Simulation summary

crystal & space group & case & functional & result \\
\hline
LaCo$_{2}$SnSi & I4mm, tetragonal & - & DFT (LDA) & density of states within about 0.2 eV of the Fermi level 0.833 states/eV per atom \\
Sr$_{4}$Mg$_{3}$Ag & P4/mmm, tetragonal & - & HISS & density of states within about 0.2 eV of the Fermi level 0.718 states/eV per atom \\
Ca$_{2}$Pd$_{3}$Al & R$\bar{3}$m, rhombohedral & - & AM05 & density of states within about 0.2 eV of the Fermi level 0.399 states/eV per atom \\
TaW$_{2}$Mo(110) slab & F$\bar{4}$3m, cubic & 11.2 Å thick film & DFT (r2SCAN) & density of states within about 0.2 eV of the Fermi level 0.617 states/eV per atom \\
Ti3Pd5 & P4/mmm & -2.4% uniaxial strain along [100] & HSE03 & density of states within about 0.2 eV of the Fermi level 0.523 states/eV per atom; energy relative to the unstrained cell 1.213 meV/atom; uniaxial stress, positive in tension -0.981 GPa \\
SnSTe & C2/m, monoclinic & (100) plane strained biaxially by -1.6% & r²SCAN+rVV10 & density of states within about 0.2 eV of the Fermi level 0.173 states/eV per atom; energy relative to the unstrained cell 5.150 meV/atom; mean in-plane stress, positive in tension -1.783 GPa \\
ordered Hf$_{0.5}$Zr$_{0.5}$Al$_{2}$ & F$\bar{4}$3m, cubic & - & DFT (PBEsol) & density of states within about 0.2 eV of the Fermi level 0.356 states/eV per atom \\
Ti4NbGa3 & I4/mmm & (100) surface, 10.9 Å film & r²SCAN+SOC & density of states within about 0.2 eV of the Fermi level 0.779 states/eV per atom \\